First-principles data

1. baddeleyite (zirconium(IV) oxide), complex formed by a C atom occupying an O lattice site and a Ge atom occupying a Zr lattice site (C(O)–Ge(Zr)): HSE06 (remark: some electrons of C_O–Ge_Zr(-4) may be the host's own; shallow levels aren't counted) lower limit of the stable charge-state range -4 e
2. β-trisilicon tetranitride, P atom occupying a Si lattice site (P(Si)): HSE06 (remark: some electrons of P_Si(-3) may be the host's own; shallow levels aren't counted) lower limit of the stable charge-state range -3 e